Computed values

crystal & space group & theory & total magnetic moment [μB/formula unit] \\
\hline
FeI₅Tl₃ & Pma2, no. 28 & r2SCAN+U+rVV10 & 0.00 \\